DFT (r2SCAN) predicts that Mn3Si [Pm-3m] has a total spin moment of 1.54 μB per formula unit.
DFT (r2SCAN) gives Nd2Pt2O7 [Fd-3m] (remark: 4f moments left out) a total magnetic moment of 0.00 μB/formula unit.
r2SCAN+rVV10 gives Cs2Ni3As3 [No. 187] a net magnetic moment of 0.00 μB per formula unit.
hybrid DFT (HSE06) predicts that Sr2TiMoO6 [Fm-3m] has a magnetic moment of 0.00 μB/formula unit.
DFT (r2SCAN) gives LaAgGaTaO6 [P21] a total magnetic moment of 0.00 μB per formula unit.
hybrid DFT (HSE06) gives MnAu3Cu [C2/c] (remark: another spin order may be lower) a magnetic moment per formula unit of 4.47 μB.
DFT (r2SCAN) gives Pd2CdAs [No. 63] a net magnetisation per formula unit of 0.00 Bohr magnetons.
hybrid DFT (HSE06) predicts that Pr2Ni2ON3 [No. 69] (remark: another spin order may be lower) has a net magnetic moment of 3.00 μB per formula unit.
DFT (PBEsol) gives NaVI3 [P63/mmc] (remark: not the ground state) a net magnetic moment of 3.0 μB/formula unit.
DFT (r2SCAN) gives Ho6IrO12 [No. 148] (remark: 4f moments left out; the magnetic order is undecided) a net magnetic moment of 3.00 μB/formula unit.
DFT (r2SCAN) gives β-cobalt pyroarsenate [No. 12] (remark: other calculations of this phase find no net moment) a net magnetic moment of 6.00 μB per formula unit.
DFT (r2SCAN) predicts that Ir2Co2NiAl5 [No. 12] (remark: another spin order may be lower) has a magnetic moment per formula unit of 1.74 μB.
r2SCAN+rVV10 predicts that AgScSnSe2S2 [No. 74] has a total magnetic moment per formula unit of 0.00 μB.
r2SCAN+SOC predicts that Rh3Ni [R-3m] (remark: another spin order may be lower) has a net magnetic moment of 1.09 μB per formula unit.
DFT (r2SCAN) predicts that Rb2Zn2ThSeS4 [No. 63] has a net moment of 0.00 μB/formula unit.
DFT (PBE) predicts that L12 PtNi3 [Pm-3m] has a total magnetic moment of 2.23 μB/formula unit.